First-principles data

formula & space group & functional & superconducting temperature at other mu star (0.10) [K] & superconducting temperature at other mu star (0.16) [K] \\
\hline
Ti₃B₄ & Immm & r²SCAN & 0.00 & 0.00 \\
spinel CuRh₂Se₄ & - & r²SCAN & 7.0 & 4.2 \\
hcp rhenium & - & PBEsol + SOC & 2.7 & 0.88 \\
CaCu₅ & P6/mmm & r²SCAN & 0.00 & 0.00 \\
LaIr2GeSi & I4mm & r²SCAN & 0.00 & 0.00 \\
fluorite-type AuIn₂ & - & PBEsol + SOC & 0.29 & 0.00 \\
ZrRu4Al3 & P4/mmm & r²SCAN & 0.30 & 0.00 \\
YPt₅Al₂ & I4/mmm & r²SCAN & 0.00 & 0.00 \\
Nb₃SiC & Cmcm & r²SCAN & 2.2 & 0.54 \\
BaCu₂As₂ & I4/mmm & r²SCAN & 6.6 & 4.7 \\